DFT results

Within r2SCAN+rVV10, V6Cr2Mo3In [Immm] is found to have a unit cell volume (Z = 2) of 333.6 Å³ and a volume per atom of 13.90 Å³.
Hf2CuSi2 [C2/m] was studied in r²SCAN, where its unit cell volume equals 315.6 Å³, its number of atoms in the cell equals 20 and its volume per atom equals 15.78 Å³.
ZnGa2S2TeSe [P1] was studied in GGA-PBEsol, where its unit cell volume equals 165.7 Å³ and its number of formula units Z equals 1.
Li3Nb2VCo3Al3 [Imm2] was studied in DFT-LDA, where its unit cell volume (Z = 2) equals 290.3 Å³.